First-principles data

Calculations on Li₃ThC₃N₉ (No. 166) with r2SCAN yield a maximum zone-center phonon frequency without the nonanalytic correction of 2133 cm^-1, a wavenumber of the most intense Raman band in the 120–400 cm⁻¹ region of 354 cm^-1, an absolute Raman efficiency of the dominant line in the 120–400 cm⁻¹ window of 177.7 10⁻⁹ per cm and steradian, a combined scattering efficiency of all Raman peaks from 120 to 400 cm⁻¹ (longitudinal optical phonons omitted) of 234.0 10⁻⁹ per cm and steradian and a fraction of the full spectrum's integrated Raman intensity due to the strongest line from 120 to 400 cm⁻¹ of 16 %.